DFT results

Sr3Pt2Sn3 (space group Cmcm); r2SCAN; nearest-neighbour Pt–Sn distance 2.71 Å; nearest-neighbour Sr–Sn distance 3.29 Å; nearest-neighbour Sr–Pt distance 3.30 Å
cubic CaO4Sr3 (space group Pm-3m, No. 221), conduction-band electrons; r2SCAN+SOC; Seebeck coefficient S at T = 900 K and doping concentration 1e+18 cm⁻³ -666 μV/K; Seebeck coefficient S at T = 900 K and doping concentration 1e+19 cm⁻³ -468 μV/K; Seebeck coefficient S at T = 900 K and doping concentration 1e+20 cm⁻³ -273 μV/K; Seebeck coefficient S at T = 900 K and doping concentration 1e+21 cm⁻³ -105 μV/K
orthorhombic La2MgS5Zn (space group Cmc21, No. 36); r2SCAN+SOC; Seebeck coefficient S (undoped, DOS scattering, 900 K) -638 μV/K
monoclinic Br6CrRh (space group C2, No. 5), temperature: 300 K; r2SCAN+U+rVV10; lattice thermal conductivity κ_L of an individual 100 nm crystallite along the a axis 4.0 W/mK; single-grain lattice thermal conductivity κ_l (b axis, 100 nm grain) 3.8 W/mK; intragranular κ_lat along the c axis (grain size 100 nm) 0.95 W/mK
tetragonal Br5Rb2Tl (space group I4mm, No. 107); r2SCAN+rVV10; mean energy of the filled bromine 4p states measured from the valence band edge -1.45 eV
orthorhombic B4Mo2Ti3W (space group Amm2, No. 38); r2SCAN; real part of the dielectric function at 633 nm 7.5; imaginary dielectric function ε_2(633 nm) 27
trigonal CsGeSb (space group P3m1, No. 156); MACE-MPA-0 (machine-learned potential); frequency of the lowest Γ-point optical mode (negative values denote imaginary frequencies) 64.66 cm^-1
tetragonal RhTa (space group P4/mmm, No. 123), (101) facet, 9.1 Å slab; HSE06 (remark: doubtful: it includes the strain energy of another functional's geometry); E_surf 2.56 J m-2
orthorhombic Hf4PtZn3 (space group Pmm2, No. 25); r2SCAN; average Bader volume of Hf 16.0 Å^3; average Bader volume of Pt 24.7 Å^3; average Bader volume of Zn 19.0 Å^3
I-42d CuInSe2(110) on P-4m2 AlInP2(100) [zincblende (110)]; r2SCAN+rVV10 with dielectric-dependent hybrid r2SCAN band edges (remark: not checked against measurements); valence-band edge of CuInSe2 above that of AlInP2 0.39 eV; conduction-band edge of CuInSe2 above that of AlInP2 -1.20 eV
rhombohedral AgFr5Sb2 (space group R-3m, No. 166); r2SCAN+rVV10; convex hull distance ΔE_hull 0.0 meV/atom; crystallographic density D_x 6.48 g cm⁻³; heat of formation with spin-orbit effects included -0.495 eV per atom
orthorhombic B3CMo6 (space group Amm2, No. 38); PBEsol; V/N 11.1 Å³/atom
tetragonal BaFS2Sc (space group P4/mmm, No. 123); r2SCAN (remark: without LO-TO splitting); top zone-centre optical mode 388 cm^-1
monoclinic As3MoNi3 (space group C2/m, No. 12); r2SCAN+rVV10; formation enthalpy -0.27 eV per atom
Ni3Ga (space group P63/mmc); r2SCAN; absolute value of the nuclear quadrupole coupling constant of gallium 3.87 MHz; highest-frequency Ga NQR line 1.99 MHz
trigonal Ca3S2Se (space group P-3m1, No. 164); r2SCAN; V/N 24.1 Å³/atom